Simulation summary

We ran r²SCAN on Ba2PdAl4Si3 (space group P-4m2) and found that its barium 5d density of states at the Fermi energy per eV per barium atom is 0.37, its palladium 4d density of states at the Fermi energy per eV per palladium atom is 0.13, its aluminum 3p density of states at the Fermi energy per eV per aluminum atom is 0.20 and its silicon 3p density of states at the Fermi energy per eV per silicon atom is 0.12.